Calculated properties

[r²SCAN] BaPtV2O8 (P-3): S_vib at 50 K = 25 J/(mol K), S_vib at 100 K = 76 J/(mol K), S_vib at 200 K = 172 J/(mol K), S_vib at 298 K = 251 J/(mol K), S_vib at 600 K = 424 J/(mol K), S_vib at 1000 K = 568 J/(mol K)
[r2SCAN+U] Mn7F16 (R-3): S_vib at 50 K = 48 J/(mol K), S_vib at 100 K = 163 J/(mol K), S_vib at 200 K = 400 J/(mol K), S_vib at 298 K = 586 J/(mol K), S_vib at 600 K = 957 J/(mol K), S_vib at 1000 K = 1244 J/(mol K)